First-principles data

Task: estimate the r2SCAN result for Cu2GaAlO4 in P2/m.
Answer: volume of the conventional unit cell (8 atoms) 83.20 Å³ and volume per atom 10.40 Å³

Q: What does r2SCAN give for tetragonal hafnium titanate (HfTiO<sub>4</sub>) in #115?
A: The cell volume (6 atoms) is 62.25 Å³.

Q: What does PBEsol give for orthorhombic Co<sub>4</sub>HfTaSi<sub>4</sub> in #65?
A: The unit cell volume (20 atoms) is 253.4 Å³.

Task: estimate the r2SCAN result for orthorhombic CsCrS<sub>2</sub> in #71.
Answer: unit-cell volume 496.2 Å³, number of formula units Z 4 and volume per atom 31.02 Å³

Task: estimate the PBEsol result for rhombohedral Ca<sub>2</sub>Y<sub>3</sub>N<sub>4</sub> in #166.
Answer: unit-cell volume (hexagonal axes) 460.1 Å³, number of formula units Z 3 and volume per atom 17.04 Å³

Q: What does PBEsol give for tetragonal Pd<sub>4</sub>Se<sub>3</sub>O in #121?
A: The unit cell volume (16 atoms) is 294.4 Å³ and the volume per atom is 18.40 Å³.

Task: estimate the PET-OMat-S (machine-learned potential) result for orthorhombic Fe<sub>3</sub>NiP<sub>2</sub> in #31.
Answer: volume of the conventional unit cell (Z = 2) 132.5 Å³ and volume per atom 11.04 Å³

Q: What does PET-MAD-S 1.6 (machine-learned potential) give for orthorhombic KNa<sub>2</sub>ZnH<sub>5</sub> in #71?
A: The unit cell volume (18 atoms) is 229.2 Å³.

Q: What does PBEsol give for trigonal Co<sub>2</sub>Pb<sub>3</sub> in #164?
A: The unit cell volume (Z = 1) is 98.91 Å³.

Q: What does PBE+D3(BJ) give for CuInF2Cl2 in P4mm?
A: The volume of the conventional unit cell (6 atoms) is 101.7 Å³.

Task: estimate the SevenNet-l3i5 (machine-learned potential) result for rhombohedral Pd<sub>3</sub>Si<sub>2</sub> in #166.
Answer: volume of the conventional unit cell (hexagonal axes) 222.1 Å³, number of atoms in the cell 15 and volume per atom 14.81 Å³

Q: What does PBEsol give for orthorhombic Ca<sub>2</sub>LuBe<sub>2</sub>Si<sub>3</sub> in #63?
A: The unit-cell volume is 601.0 Å³ and the number of formula units Z is 4.

Task: estimate the HSE12s result for hexagonal Ti<sub>6</sub>SiSn<sub>2</sub> in #189.
Answer: unit cell volume (9 atoms) 158.7 Å³ and volume per atom 17.63 Å³

Task: estimate the r2SCAN result for orthorhombic PdAg<sub>5</sub> in #65.
Answer: conventional cell volume 201.8 Å³ and number of formula units Z 2

Q: What does r2SCAN give for β′-TiCu<sub>4</sub>?
A: The conventional cell volume (10 atoms) is 123.2 Å³.

Q: What does PW91 give for orthorhombic MgSb<sub>2</sub>O<sub>5</sub> in #63?
A: The cell volume is 480.5 Å³ and the number of atoms in the cell is 32.